Calculated properties

| Compound | Symmetry | Theory | Remark | Result |
|---|---|---|---|---|
| HfWO5 | I4mm | DFT (LDA) | - | conventional cell volume 264.4 Å³; number of formula units Z 2 |
| ThCo2Ge2 | P4/nmm | DFT-PBEsol | - | conventional cell volume (Z = 2) 159.5 Å³ |
| LiV2Mn6Ru16Al6Si | Fm-3m | DFT-r2SCAN | - | conventional cell volume 1665 Å³; number of formula units Z 4 |
| Ti4AlN2O | Amm2 | DFT-PBEsol | - | conventional cell volume 179.5 Å³; number of formula units Z 2 |
| ZrAuGa2 | P4/mmm | DFT-HSE06 | - | conventional cell volume (Z = 1) 70.04 Å³ |
| Y11Mg2Ni6 | Cm | DFT-r2SCAN | - | conventional cell volume (Z = 2) 917.3 Å³ |
| MgPb | Pmma | EAM (force field) | doubtful: it relaxed to a cell whose proportions differ from the given one's by over 8% | conventional cell volume (Z = 2) 102.7 Å³; volume per atom 25.68 Å³ |
| LiBe4AlN4 | P2/c | DFT-r2SCAN | - | conventional cell volume (20 atoms) 138.8 Å³ |
| ZnGeH6 | R-3 | SevenNet-l3i5 (machine-learned potential) | - | conventional cell volume (hexagonal axes, 24 atoms) 247.4 Å³; volume per atom 10.31 Å³ |
| CoBeB2 | Pmc21 | DFT-r2SCAN | - | conventional cell volume (8 atoms) 58.64 Å³ |
| Na2Li6PtO6 | R-3 | DFT-r2SCAN | - | conventional cell volume (hexagonal axes, Z = 3) 408.6 Å³ |
| Ga4AlP3Sb2 | R3m | r²SCAN+SOC | - | conventional cell volume (hexagonal axes, 30 atoms) 707.2 Å³ |
| LiScC | F-43m | PET-OMat-S (machine-learned potential) | - | conventional cell volume 150.4 Å³; number of atoms in the cell 12 |
| K2BrI | P4/mmm | DFT-HSE06 | - | conventional cell volume 166.7 Å³; number of formula units Z 1 |
| Sc2Ir2B | Pmc21 | DFT-r2SCAN | - | conventional cell volume 576.4 Å³; number of formula units Z 8 |
| CaZn2P2 | P-3m1 | HSEsol | - | conventional cell volume (5 atoms) 93.45 Å³ |
| Ni2CuZn2Si | P4/mmm | DFT-r2SCAN | - | conventional cell volume (Z = 1) 69.72 Å³ |
| Mo2TaSi3 | Amm2 | SevenNet-l3i5 (machine-learned potential) | - | conventional cell volume 176.9 Å³; number of atoms in the cell 12 |
| SrCa2BiN | P4/mmm | DFT-r2SCAN | - | conventional cell volume 125.6 Å³; number of atoms in the cell 5 |
| Rb2Co2O5 | R32 | DFT-r2SCAN | - | conventional cell volume (hexagonal axes) 541.4 Å³; number of formula units Z 3 |
| antifluorite disodium selenide | - | DFT-HSE06 | - | conventional cell volume (12 atoms) 315.2 Å³; volume per atom 26.27 Å³ |
| TiVSi4 | F222 | SevenNet-l3i5 (machine-learned potential) | - | conventional cell volume 318.8 Å³; number of formula units Z 4 |
| InAl3BP5 | Cm | DFT-HSE06 | - | conventional cell volume (Z = 2) 386.1 Å³; volume per atom 19.31 Å³ |
| aluminium antimonide | F-43m | DFT (LDA) | - | conventional cell volume 227.0 Å³; number of atoms in the cell 8; volume per atom 28.38 Å³ |
| Tl2MnCl5Br | I4mm | r²SCAN0 | - | conventional cell volume (18 atoms) 482.2 Å³ |
| RuIr2B2 | P63/mmc | DFT-r2SCAN | - | conventional cell volume 111.8 Å³; number of atoms in the cell 10; volume per atom 11.18 Å³ |
| Sb(NS2)8(AsF6)7F6 | C2/m | rev-vdW-DF2 | - | conventional cell volume (Z = 2) 2570 Å³; volume per atom 16.06 Å³ |
| tiemannite (mercury(II) selenide) | - | DFT-r2SCAN | - | conventional cell volume (Z = 4) 236.0 Å³; volume per atom 29.50 Å³ |
| MAB phase Mo2AlB2 | - | SevenNet-l3i5 (machine-learned potential) | - | conventional cell volume (Z = 2) 111.5 Å³ |
| NbTe5 | Cmcm | r²SCAN+D4 | - | conventional cell volume (24 atoms) 785.5 Å³ |
| WSiC2 | P63mc | SevenNet-0 (machine-learned potential) | - | conventional cell volume (8 atoms) 92.65 Å³ |
| Li2ScPS | P-3m1 | DFT-r2SCAN | - | conventional cell volume 168.4 Å³; number of formula units Z 2; volume per atom 16.84 Å³ |